First-principles data

cubic Laves phase NpRu2
functional: rVV10
remark: doubtful
cell volume V (Z = 8): 431.2 Å³
volume per atom: 17.97 Å³

Hg4SSeTe2 (space group I-4)
functional: DFT-PBEsol
cell volume V: 490.7 Å³
number of formula units Z: 2

Cu4Zn3Ga2 (space group R-3m)
functional: DFT-r2SCAN
cell volume V (hexagonal axes, Z = 3): 367.7 Å³

ZrMo2O8 (space group C2/c)
functional: r2SCAN+rVV10
cell volume V: 566.7 Å³
number of atoms in the cell: 44

Y2UO6 (space group P-3m1)
functional: r2SCAN+D4
cell volume V: 114.2 Å³
number of formula units Z: 1

orthorhombic La2O2Te5 (space group Cmcm, orthorhombic)
functional: rev-vdW-DF2
cell volume V: 993.6 Å³
number of formula units Z: 4
volume per atom: 27.60 Å³

tetragonal CaAg2Se2 (space group I4/mmm, tetragonal)
functional: DFT-r2SCAN
cell volume V (10 atoms): 223.9 Å³

monoclinic Ag2TeSe2S (space group Cc, monoclinic)
functional: HSEsol
cell volume V: 587.8 Å³
number of formula units Z: 4

rhombohedral HfTiNi3W (space group R3m, rhombohedral)
functional: MS1
cell volume V (hexagonal axes): 250.3 Å³
number of formula units Z: 3
volume per atom: 13.91 Å³

orthorhombic Hf2ZrSiO8 (space group Pmm2, orthorhombic)
functional: MACE-MPA-0 (machine-learned potential)
cell volume V (12 atoms): 131.9 Å³

double perovskite cesium sodium yttrium chloride
functional: SevenNet-0 (machine-learned potential)
cell volume V: 1301 Å³
number of atoms in the cell: 40

rhombohedral AgGaNBr (space group R3m, rhombohedral)
functional: PBE+D3
cell volume V (hexagonal axes, Z = 3): 212.1 Å³

Ta2NbS6 (space group P-31m)
functional: r2SCAN+D3(BJ)
cell volume V (Z = 1): 174.1 Å³
volume per atom: 19.34 Å³

monoclinic LiBi4Sb4InTe14 (space group P2/m, monoclinic)
functional: PBE+D3(BJ)
cell volume V (Z = 1): 753.6 Å³

hexagonal WMoS2Se2 (space group P-6m2, hexagonal)
functional: DFT (LDA)
cell volume V: 108.9 Å³
number of formula units Z: 1

TlAgSe (space group Pnma)
functional: optB86b-vdW
cell volume V (Z = 4): 291.4 Å³
volume per atom: 24.28 Å³

tetragonal Ta4Nb3V (space group P4/mmm, tetragonal)
functional: DFT-PBEsol
cell volume V: 136.4 Å³
number of formula units Z: 1

rhombohedral Ba3GdScS6 (space group R-3c, rhombohedral)
functional: r2SCAN+rVV10
cell volume V (hexagonal axes): 1749 Å³
number of atoms in the cell: 66

orthorhombic La4Ag5Au (space group Amm2, orthorhombic)
functional: DFT-r2SCAN
cell volume V: 525.0 Å³
number of formula units Z: 2
volume per atom: 26.25 Å³

orthorhombic Ca4Cu3Ga (space group Pmc21, orthorhombic)
functional: DFT-r2SCAN
cell volume V (16 atoms): 391.2 Å³

Ti2CuCd (space group P4mm)
functional: DFT-r2SCAN
cell volume V: 65.80 Å³
number of atoms in the cell: 4

tetragonal CdIn2GeAs4 (space group I-42m, tetragonal)
functional: DFT-PBEsol
cell volume V: 424.1 Å³
number of atoms in the cell: 16

tetragonal Ca2Pt3AuGa4 (space group P-4m2, tetragonal)
functional: DFT-r2SCAN
cell volume V: 192.0 Å³
number of atoms in the cell: 10

monoclinic MgZnV2F10 (space group C2, monoclinic)
functional: DFT-r2SCAN
cell volume V: 345.8 Å³
number of formula units Z: 2